Computed values

trigonal Ca2MgAu3 (space group No. 164) / r²SCAN / energy above hull (E_hull): 50 meV per atom / E_coh: 3.41 eV/atom / Fermi-level density of states: 0.51 per eV per atom / unrenormalized Sommerfeld coefficient γ0: 7.20 mJ/(mol K²) / calculated density: 8.87 g/cm^3 / DFT+SOC formation energy: -0.725 eV/atom
monoclinic Fe4B3 (space group No. 15) / r²SCAN / energy above hull (E_hull): 36 meV per atom / E_coh: 5.54 eV/atom / Fermi-level density of states: 0.47 per eV per atom / unrenormalized Sommerfeld coefficient γ0: 7.77 mJ/(mol K²) / calculated density: 7.02 g/cm^3
CePtH (space group Cmcm) / r²SCAN / energy above hull (E_hull): 41 meV per atom / E_coh: 4.90 eV/atom / Fermi-level density of states: 0.73 per eV per atom / unrenormalized Sommerfeld coefficient γ0: 5.13 mJ/(mol K²) / calculated density: 11.12 g/cm^3 / DFT+SOC formation energy: -0.870 eV/atom
tetragonal LaAg2GaAl (space group No. 129) / r²SCAN / energy above hull (E_hull): 74 meV per atom / E_coh: 3.61 eV/atom / Fermi-level density of states: 0.59 per eV per atom / unrenormalized Sommerfeld coefficient γ0: 6.90 mJ/(mol K²) / calculated density: 7.03 g/cm^3
monoclinic Ba3Mg7Ga4 (space group No. 12) / r²SCAN / energy above hull (E_hull): 52 meV per atom / E_coh: 2.36 eV/atom / Fermi-level density of states: 0.53 per eV per atom / unrenormalized Sommerfeld coefficient γ0: 17.6 mJ/(mol K²) / calculated density: 3.78 g/cm^3
DyPdAl (space group Pnma) / r²SCAN / energy above hull (E_hull): 0.0 meV per atom / Fermi-level density of states: 0.42 per eV per atom / unrenormalized Sommerfeld coefficient γ0: 2.94 mJ/(mol K²) / calculated density: 8.35 g/cm^3
orthorhombic Cr4GaAl (space group No. 65) / r²SCAN / energy above hull (E_hull): 23 meV per atom / E_coh: 3.50 eV/atom / Fermi-level density of states: 0.18 per eV per atom / unrenormalized Sommerfeld coefficient γ0: 2.52 mJ/(mol K²) / calculated density: 6.28 g/cm^3
cubic Hf2CrIr (space group No. 225) / r²SCAN / energy above hull (E_hull): 132 meV per atom / E_coh: 6.31 eV/atom / Fermi-level density of states: 0.82 per eV per atom / unrenormalized Sommerfeld coefficient γ0: 7.68 mJ/(mol K²) / calculated density: 14.81 g/cm^3 / DFT+SOC formation energy: -0.495 eV/atom
KCePuS4 (space group Imma) / r²SCAN+rVV10 / energy above hull (E_hull): 88 meV per atom / E_coh: 4.98 eV/atom / Fermi-level density of states: 1.50 per eV per atom / unrenormalized Sommerfeld coefficient γ0: 24.85 mJ/(mol K²) / calculated density: 4.31 g/cm^3 / DFT+SOC formation energy: -1.950 eV/atom
orthorhombic LiAg3Cl6 (space group No. 65) / r²SCAN / energy above hull (E_hull): 71 meV per atom / E_coh: 2.61 eV/atom / Fermi-level density of states: 0.25 per eV per atom / unrenormalized Sommerfeld coefficient γ0: 5.9 mJ/(mol K²) / calculated density: 3.75 g/cm^3
orthorhombic Fe5Ni6Ga (space group No. 71) / r²SCAN / energy above hull (E_hull): 16 meV per atom / E_coh: 4.65 eV/atom / Fermi-level density of states: 0.56 per eV per atom / unrenormalized Sommerfeld coefficient γ0: 15.7 mJ/(mol K²) / calculated density: 8.56 g/cm^3
Ba2SrZn (space group P4/mmm) / r²SCAN / energy above hull (E_hull): 9 meV per atom / E_coh: 1.94 eV/atom / Fermi-level density of states: 0.87 per eV per atom / unrenormalized Sommerfeld coefficient γ0: 8.20 mJ/(mol K²) / calculated density: 3.75 g/cm^3